Calculated properties

1. (112̄2) Ba₂PtIn₂BiAs₂ surface (P3m1, No. 156): r2SCAN+rVV10 (remark: perhaps lowered by a distortion) surface energy 0.76 J m⁻²
2. NaCl-type neodymium bismuthide: r2SCAN+rVV10 density of electronic states at ε_F 0.12 per eV per atom
3. PdPtSi₂ (P4mm, No. 99), +0.5% uniaxial deformation along [100]: SOGGA theoretical electronic band gap 0.00 eV
4. V₂Te₂O₉ (P2₁/c, No. 14), Sb replacing Te (Sb(Te)), 4e Wyckoff site, (x, y, z) = (0.46, 0.22, 0.56): r2SCAN with HSE06 band edges charge-state transition level (+1/-1) referenced to the VBM 1.18 eV, charge-state transition level (+1/-1) under the CBM 2.05 eV
5. La₃Rh₂Ge₃ (Cmcm, No. 63): DFT-r2SCAN stiffness matrix element C11 132 GPa, stiffness matrix element C12 58.9 GPa, stiffness matrix element C13 70.1 GPa, stiffness matrix element C22 96.0 GPa, stiffness matrix element C23 51.7 GPa, stiffness matrix element C33 130 GPa
6. Mg₁₄SnSb (P6̄m2, No. 187): DFT-r2SCAN formation energy per atom -0.06 eV/atom
7. Ba2YInTe5 (Cmc21): r2SCAN and r2SCAN+rVV10 static dielectric constant κ 14.1
8. amorphous Al₂O₃–crystalline WZn interface, with 2 interfacial O atoms per nm²: r2SCAN with HSE06 band edges (remark: a learned potential made the glass; doubtful) Schottky barrier Φ_p 3.789 eV
9. CaAl₂SiO₆ (P1, No. 1): r2SCAN shifted to the HSE06 gap n_∞ 1.69, ε_∞ 2.85, real refractive index (589 nm) 1.70, optical birefringence (λ → ∞) 0.027, birefringence at 589 nm 0.028, constringence 73; vs experimental value: CaAl2SiO6 (clinopyroxene, C2/c): refractive index = 1.71 (at 589 nm, least principal value)
10. GdCr₃(BO₃)₄ (gadolinium chromium borate) (R32, No. 155): r2SCAN+U electron density-of-states effective mass 2.3 m_0, N_c at room temperature 8.8e+19 cm⁻³, splitting between the lowest CB and the next like-spin CB 0.04 eV, separation between the spin-up and spin-down conduction band minima 0.22 eV, effective mass of holes 3.7 m_0, m*_DOS,h 3.2 m_0
11. Sr₂DyMoO₆ (P2₁/c, No. 14): r2SCAN+U (remark: 4f levels left out) E_above_hull 0.0 meV per atom, mass density 6.32 g cm⁻³, total magnetic moment without the 4f contribution 1 μB per formula unit
12. Rb₂Co(H₂P₂O₇)₂·2H₂O (P1̄, No. 2): r2SCAN+U electric field gradient V_zz at Rb -3.52 ×10²¹ V/m², asymmetry parameter of the electric field gradient at Rb 0.31, absolute value of eQV_zz/h at the rubidium nucleus 11.3 MHz, frequency of the uppermost Rb NQR line 5.76 MHz, electric field gradient V_zz at Co 9.13 ×10²¹ V/m², asymmetry parameter of the electric field gradient at Co 0.92
13. Fe7Ti3O15 (Cc): r2SCAN+U shear modulus G 78 GPa, E-modulus 206 GPa
14. MgAg (110)/hexagonal Si₃N₄ (101̄0) stack: r2SCAN+rVV10 (remark: this method failed a lab check: work of separation) work per unit area to separate the interface into two free surfaces 1.99 J m⁻²
15. LaTe₀.₇₃₃Bi₀.₂₆₇ (Fm3̄m, No. 225), disordered solid solution: r2SCAN+rVV10 heat of mixing -12.1 meV per atom, interaction parameter Ω -0.124 eV per shared site, mass density 6.95 g cm⁻³, excess volume relative to Vegard's law 0.0 %
16. K2Be2Si6O15 (Cmc21): DFT-r2SCAN (remark: signs depend on the cell's orientation) piezoelectric modulus d15 0.4 pC/N, piezoelectric modulus d24 5.8 pC/N, piezoelectric modulus d31 0.3 pC/N, piezoelectric modulus d32 1.2 pC/N, piezoelectric modulus d33 -1.3 pC/N
17. MgV₂O₆ (magnesium metavanadate) (C2/m, No. 12), -2.4% biaxial (010) strain at constant perpendicular cell length: r2SCANh theoretical electronic band gap 4.03 eV
18. Hg9Al2Ge4F24 (P-3): r2SCAN+D4 formation energy per atom -2.26 eV/atom
19. amorphous gallium germanium tungsten indium oxide (Ge/(Ga+Ge+W+In) = 0.3, W/(Ga+Ge+W+In) = 0.2, In/(Ga+Ge+W+In) = 0.08): r2SCAN+rVV10 (remark: a learned potential made the glass) κ_min (Cahill-Pohl, 300 K) 0.72 W/m·K, Cahill-Pohl minimum thermal conductivity at high temperature 0.77 W/m·K, P-wave velocity V_P 4.00 km/s, S-wave velocity 2.14 km/s
20. YInTeS (R3m, No. 160): r2SCAN and r2SCAN+rVV10 (remark: signs depend on the cell's orientation) Pockels tensor component r22 -6.26 pm/V, Pockels tensor component r33 4.05 pm/V, Pockels tensor component r13 0.43 pm/V, Pockels tensor component r51 -0.02 pm/V
21. CaPdGa (Pbcm, No. 57): DFT-r2SCAN reflectance at a wavelength of 450 nm 58 %, reflectance at a wavelength of 550 nm 60 %, reflectance at a wavelength of 633 nm 64 %, reflectance at a wavelength of 650 nm 64 %
22. Ra₂PuAmO₆ (Fm3̄m, No. 225): r2SCAN shifted to the HSE06 gap n_∞ 3.09, ε_∞ 9.57, absorption threshold for vertical transitions at α = 1 μm⁻¹ 1.47 eV, theoretical E_onset − E_g 0.19 eV, absorption threshold for vertical transitions at α = 10 μm⁻¹ 1.54 eV
23. LaY₃Pd₂ (Pmc2₁, No. 26): DFT-r2SCAN unscreened Drude plasma energy 2.16 eV, minimum principal-axis bare plasma energy ħω_p,min 1.88 eV, lowest plasmon energy 11.68 eV, Q_LSP (−ε′/ε″) at 633 nm 0.30, percentage of solar radiation absorbed by an opaque slab 45 %, light transmittance τ_v of a 10 nm layer 34 %
24. CeIr₂Sn₂ (P4/nmm, No. 129): DFT-r2SCAN Ce 5d orbital occupancy per atom 2.0, E_F-referenced center of mass of the occupied Ce 5d partial DOS -2.49 eV, Ce 4f orbital occupancy per atom 1.2, E_F-referenced center of mass of the occupied Ce 4f partial DOS -0.40 eV, Ir 5d orbital occupancy per atom 8.2, E_F-referenced center of mass of the occupied Ir 5d partial DOS -2.62 eV
25. SbOCl (antimony oxychloride) (P2₁/c, No. 14): DFT-r2SCAN minimum Sb–O interatomic distance 1.96 Å, minimum Sb–Cl interatomic distance 2.41 Å
26. TiN/BAs (001): r2SCAN with HSE06 band edges (remark: this method failed a lab check: a barrier's change between two contacts on one III–V crystal; this method failed a lab check: a barrier's change between two nitrides or other such compounds on Si or Ge) Schottky barrier Φ_n 1.69 eV, Schottky barrier Φ_p 0.07 eV
27. ordered Sn₀.₁₂₅Si₀.₈₇₅ (Cm, No. 8), -1.6% equibiaxial strain in (001): PET-OMat-S (machine-learned potential) lowest zone-centre optic mode frequency (negative when imaginary) 65.64 1/cm
28. Pb₃SnO (Pm3̄m, No. 221): WC theoretical electronic band gap 0.00 eV
29. SrCuNiF₆ (C2, No. 5): r2SCAN+U slope of E_g versus pressure -15.3 meV/GPa, theoretical dE_g/d ln V 1.09 eV, theoretical direct-gap volume deformation potential a_V 1.09 eV, relative change in magnetic moment per unit volumetric strain, (dM/M)/(dV/V) 0.02, bulk modulus of elasticity 71.4 GPa
30. La₂PdAu₃Sn₂ (P3m1, No. 156): DFT-r2SCAN electric field gradient V_zz at Pd 3.11 ×10²¹ V/m², asymmetry parameter of the electric field gradient at Pd 0.00, absolute value of eQV_zz/h at the palladium nucleus 49.7 MHz, frequency of the uppermost Pd NQR line 14.9 MHz
31. BiN₃S₄Cl₄ (P1̄, No. 2): r2SCAN+rVV10 E_above_hull 232 meV per atom, E_coh 3.11 eV/atom, mass density 3.04 g cm⁻³, ΔH_f (incl. SOC) -0.199 eV/atom
32. (211) MnAu surface (P4/mmm, No. 123): DFT-r2SCAN surface energy 1.32 J m⁻²